Calculations on tetragonal FeGa2O4 in I41/amd, #141 (start: r²SCAN) with G₀W₀@r2SCAN yield an energy separation between spin-up and spin-down conduction band edges from one-shot GW on r2SCAN of 0.00 eV and a spin splitting ΔE_VBM (G₀W₀/r²SCAN) of 0.00 eV.